Calculated properties

Crystal & Symmetry & System & Method & Remark & Result \\
\hline
Na3SeF & Pm-3m, #221 & - & r²SCAN shifted to the HSE06 gap & - & long-wavelength index of refraction 1.86; high-frequency dielectric constant ε_∞ 3.45; n(589 nm) 1.93; constringence 16; energy at which direct absorption first reaches 1 per micrometre 3.46 eV; computed absorption onset energy minus bandgap 0.22 eV \\
SrAlGe3 & I4mm & - & DFT (r2SCAN) & - & density of states at the Fermi energy 0.28 per eV per atom \\
Li4GeSiO6 & C2, #5 & - & DFT (r2SCAN) & - & ⟨q_Bader⟩(Li) 0.90 e; ⟨q_Bader⟩(Ge) 2.51 e; ⟨q_Bader⟩(Si) 3.31 e; ⟨q_Bader⟩(O) -1.57 e \\
YPt5Si2 & Immm, #71 & - & DFT (r2SCAN) & - & worst-axis resistivity scaling figure of merit ρ_0 × λ 25.7 ×10⁻¹⁶ Ω m² \\
Ag2AlO4 & I41/a, #88 & - & DFT (r2SCAN) & - & ρ 6.524 g/cm³; nearest-neighbor distance averaged over all atoms 1.919 angstrom; cell length a 5.447 angstrom; lattice constant c 10.52 angstrom; average nearest-neighbor distance at the 8-coordinate Al site 2.262 angstrom \\
Zn2SnSiW2O12 & P-3, #147 & - & evGW0@r²SCAN & - & computed VBM–CBM gap 4.16 eV \\
Sr2RhAs & P21/m, #11 & - & r²SCAN+rVV10 & - & interband imaginary permittivity ε″ at 3 eV 8.5; interband imaginary permittivity ε″ at 5 eV 6.8 \\
Ti2P2O9 & P21/c, #14 & +0.8% uniaxial strain along [010] & hybrid DFT (HSE06) & doubtful & effective mass of electrons 5.37 m_0 \\
stannite Cu2ZnSiS4 & I-42m & Sb substituting for S, 1 in 16 & r²SCAN+D3(BJ)-ATM & doubtful & total spin magnetic moment of the cell 0.333 Bohr magnetons; highest spin magnetic moment among all atomic sites 0.054 Bohr magnetons \\
DyAu3Al7 & R-3c, #167 & - & DFT (r2SCAN) & - & enthalpy of formation -0.56 eV/atom \\
ottemannite Sn2S3 & - & neutral vacancy on the tin sublattice (VSn), site 4c at 0.02 0.25 0.17, Sn-rich & r²SCAN+rVV10 & - & E_f (unrelaxed) 2.96 eV; ΔM_net 0.0 Bohr magnetons \\
BaMgAsH & P4/nmm, #129 & - & DFT-PBEsol & - & effective mass of electrons 0.58 m_0 \\
NbS & P-6m2, #187 & +1.5% uniaxial strain along [1-100] & HISS & - & computed VBM–CBM gap 0.00 eV \\
CdI2-type MgI2 & P-3m1 & - & r²SCAN+rVV10 & - & minimum magnesium–iodine bond distance d_min 2.92 angstrom \\
ZnGaON & Pca21, #29 & (100) surface plane, terminated by ZnGaON over ZnGaON, from the bulk band edges & hybrid DFT (HSE06) & - & CBM depth below vacuum 3.92 eV \\
Ba2Pt3AgSb4 & P-4m2 & - & r²SCAN+rVV10 & - & real dielectric function ε_1(633 nm) -0.52; imaginary part of the dielectric function at 633 nm 8.9 \\